* Fe6Al9Ge in P4mm: r2SCAN shear modulus 106 GPa, Young's modulus 246 GPa
* YHf5N6 in C2/m: r2SCAN shear modulus 166 GPa, Young's modulus 410 GPa, Poisson ratio 0.24, density 12.3 g/cm³, hydrostatic bulk modulus 261 GPa, universal anisotropy index 0.30
* LiBiBr4 in P2/c: r2SCAN shear modulus 8 GPa, Young's modulus 21 GPa
* orthorhombic Ir1 Mn5 in Cmmm, #65: r2SCAN shear modulus 77.7 GPa, Young's modulus 188 GPa, Poisson ratio 0.21, density 9.20 g/cm³, hydrostatic bulk modulus 107 GPa, universal anisotropy index 1.1
* monoclinic As4 Ca1 Hf1 Y2 in P2/m, #10: r2SCAN shear modulus 56.4 GPa, Young's modulus 138 GPa, Poisson ratio 0.22, density 6.14 g/cm³, hydrostatic bulk modulus 82.1 GPa, universal anisotropy index 0.52
* hexagonal Co6 Pt1 Rh1 in P-6m2, #187: r2SCAN shear modulus 82.8 GPa, Young's modulus 222 GPa, Poisson ratio 0.34, density 11.4 g/cm³, hydrostatic bulk modulus 229 GPa, universal anisotropy index 0.34
* tetragonal Sn1 Ti5 Zn2 in I4/mmm, #139: r2SCAN shear modulus 59.6 GPa, Young's modulus 152 GPa, Poisson ratio 0.28, density 6.04 g/cm³, hydrostatic bulk modulus 115 GPa, universal anisotropy index 1.8
* Ta2S in Pbcm: r2SCAN shear modulus 78.2 GPa, Young's modulus 202 GPa, Poisson ratio 0.29, density 12.4 g/cm³, hydrostatic bulk modulus 158 GPa, universal anisotropy index 0.30
* La3Zn2Ge4 in C2/m: r2SCAN shear modulus 54.5 GPa, Young's modulus 132 GPa, Poisson ratio 0.21, density 6.71 g/cm³, hydrostatic bulk modulus 76.3 GPa, universal anisotropy index 0.15
* CuCr4Se8 in F-43m: r2SCAN shear modulus 25.9 GPa, Young's modulus 67.5 GPa, Poisson ratio 0.30, density 5.59 g/cm³, hydrostatic bulk modulus 57.5 GPa, universal anisotropy index 0.05
* tetragonal Al1 Fe2 Ga1 Hf2 Ir2 in P-4m2, #115: r2SCAN shear modulus 121 GPa, Young's modulus 305 GPa, Poisson ratio 0.26, density 13.6 g/cm³, hydrostatic bulk modulus 216 GPa, universal anisotropy index 0.03
* AlZr2S4 in Fd-3m: r2SCAN shear modulus 29 GPa, Young's modulus 79 GPa